Calculated properties

* Al3Y3AgCuCd in P-6: PET-MAD-S 1.6 (machine-learned potential) cell volume V 190.3 Å³, number of formula units Z 1, volume per atom 21.14 Å³
* Cs2HgSn3S8 in P212121: vdW-DF-cx cell volume V 1666 Å³, number of formula units Z 4, volume per atom 29.75 Å³
* CoSb2-type IrN2: r2SCAN meta-GGA cell volume V 109.9 Å³, number of atoms in the cell 12
* NaCaSnON in P63mc: r2SCAN+rVV10 cell volume V (Z = 2) 160.8 Å³, volume per atom 16.08 Å³